Computed values

Crystal, Space group, Method, Remark, Result
Al2CuAgTe4, "I-42m, no. 121", GAM, -, cell volume V (Z = 2) 502.1 Å³; volume per atom 31.38 Å³
Cs3O4F, "I4/mmm, no. 139", PET-OMAD-S (machine-learned potential), -, cell volume V (Z = 2) 370.8 Å³; volume per atom 23.18 Å³
SmHCl2, "R3m, no. 160", r2SCAN+rVV10, -, "cell volume V (hexagonal axes, 12 atoms) 247.1 Å³; volume per atom 20.59 Å³"
W2Ru5Ir, Amm2, r2SCAN+rVV10, -, cell volume V (Z = 2) 223.9 Å³
Rb2ClI, P4/mmm, revPBE+D3(BJ), -, cell volume V 146.6 Å³; number of atoms in the cell 4; volume per atom 36.64 Å³
Cs2NiO4, Pnma, r2SCAN+U, -, cell volume V 580.2 Å³; number of formula units Z 4; volume per atom 20.72 Å³
AlNi2, "P-3m1, no. 164", SevenNet-l3i5 (machine-learned potential), -, cell volume V (Z = 2) 69.23 Å³
TlSbO3, R-3, PBEsol, -, cell volume V (hexagonal axes) 532.9 Å³; number of atoms in the cell 30
rock-salt ZrN, Fm-3m, PBEsol, doubtful, cell volume V 93.84 Å³; number of formula units Z 4
HgS, "Pmmn, no. 59", PBEsol, -, cell volume V 336.3 Å³; number of atoms in the cell 12
KCuPo, P63/mmc, PBE, -, cell volume V (6 atoms) 193.9 Å³
GeSi2, C2/m, SevenNet-l3i5 (machine-learned potential), -, cell volume V 514.7 Å³; number of atoms in the cell 24
LiScSTe, P3m1, mBEEF, doubtful: the cell isn't fully relaxed, cell volume V 95.49 Å³; number of atoms in the cell 4; volume per atom 23.87 Å³
InAl3Sc4O12, "P-1, no. 2", HSE06, -, cell volume V 198.8 Å³; number of formula units Z 1
wurtsalt ZrZnN2, "P3m1, no. 156", WC, -, cell volume V 48.16 Å³; number of formula units Z 1; volume per atom 12.04 Å³
Sc3Cu2Zn3, P-62m, r²SCAN, -, cell volume V (Z = 1) 137.1 Å³; volume per atom 17.14 Å³
Ag3TaTi4, "P4/mmm, no. 123", AM05, -, cell volume V 132.7 Å³; number of atoms in the cell 8; volume per atom 16.59 Å³
In4PO4I, C2/m, MACE-MPA-0 (machine-learned potential), -, cell volume V 391.6 Å³; number of atoms in the cell 20; volume per atom 19.58 Å³
PbTiB2O6, "R-3, no. 148", HSE06, -, cell volume V (hexagonal axes) 343.5 Å³; number of formula units Z 3
Au2Nb3, "I4/mmm, no. 139", r2SCAN+rVV10, -, cell volume V 175.0 Å³; number of formula units Z 2
NbP, "I4_1md, no. 109", LDA, -, cell volume V (Z = 4) 122.5 Å³; volume per atom 15.31 Å³
Zr2Co3Ir, R-3m, r²SCAN, -, "cell volume V (hexagonal axes, Z = 3) 267.7 Å³; volume per atom 14.87 Å³"
CuPt-ordered Ga2AsSb, -, PBEsol, -, cell volume V (hexagonal axes) 307.4 Å³; number of formula units Z 3
ZnEuAsF, "R-3m, no. 166", r²SCAN, -, "cell volume V (hexagonal axes, 24 atoms) 472.8 Å³"